[r2SCAN+rVV10] monoclinic YSbS₃ (space group P2₁/m): avg. on-site spring constant k of Y = 121 N/m, avg. on-site spring constant k of Sb = 119 N/m, avg. on-site spring constant k of S = 102 N/m